First-principles data

tetragonal intermetallic CaY$_{2}$Sn (P4/mmm) (spin-orbit: if heavy) was studied in Eliashberg theory (on r2SCAN's linear response, with PBEsol's spin-orbit correction), where its intrinsic coherence length ξ$_{0}$ (r²SCAN, SOC-corrected where applicable) equals 644 nm and its λ⟨ω²⟩ (r2SCAN, with any SOC correction) equals 79 meV².